[r2SCAN on a learned potential's paths] infinite-layer SrCuO2 (P4/mmm), O hopping between interstitial positions, path: the easiest: activation barrier for hopping = 1.34 eV
[r2SCAN+U] Sr2CrMoO6 (C2/m): net magnetization = 0.00 μB/atom
[r2SCAN with spin–orbit coupling] Y(NH3)(BH4)3 (Cmc21): VB spin splitting = 0.00 meV, conduction band spin-splitting energy = 0.00 meV
[DFT-r2SCAN] In4N2PSb (P3m1): lowest zone-center optical phonon frequency (negative if imaginary) = 27.15 cm^-1
[DFT-r2SCAN] YAuAl (P-62m): V/N = 20.8 Å^3/atom
[DFT-r2SCAN] ScNi/BeTe(001): interface energy per unit area = -0.09 J/m^2
[r2SCAN+U+rVV10] BaMnSn2Br8 (P-1): size of the Mn NMR quadrupolar coupling CQ = 14.7 MHz, position of the highest-frequency peak in the manganese NQR spectrum = 3.93 MHz, EFG Vzz (Sn) = -13.6 ×10²¹ V/m², EFG asymmetry (Sn) = 0.25
[DFT-r2SCAN] Ca2MgIn2 (C2/m): ħω_p = 3.41 eV, √⟨v_F²⟩ = 4.94 ×10⁵ m/s, product of resistivity and mean free path = 22.4 ×10⁻¹⁶ Ω m², lowest Drude plasma frequency = 2.79 eV, largest principal plasma frequency = 3.74 eV, product of bulk resistivity and mean free path (ρ0λ) along the optimal axis = 17.6 ×10⁻¹⁶ Ω m²
[DFT-r2SCAN] RbNa2PdO2 (Pnnm): avg. Bader charge (Rb) = 0.77 e, avg. Bader charge (Na) = 0.85 e, avg. Bader charge (Pd) = 0.02 e, avg. Bader charge (O) = -1.25 e
[r2SCAN and r2SCAN+rVV10] K2S3 (Cmc21) (remark: signs depend on the cell's orientation): lattice contribution to the linear electro-optic coefficient r33 = 0.43 pm/V, lattice contribution to the linear electro-optic coefficient r51 = 1.03 pm/V, lattice contribution to the linear electro-optic coefficient r13 = 0.67 pm/V, lattice contribution to the linear electro-optic coefficient r23 = 0.30 pm/V, lattice contribution to the linear electro-optic coefficient r42 = 0.52 pm/V
[r2SCAN+U] hexagonal Ce2O3, temp. 300 K: third-order force as a percentage of the second-order force for classical thermal displacements = 15, four-phonon scattering as a percentage of all scattering of heat-carrying phonons = 13, percent of lattice heat conduction due to interband phonon tunneling = 7
[WC] Li2Ta2SeTe3 (P3m1): reciprocal of the direction-averaged inverse hole effective mass = 0.815 m_0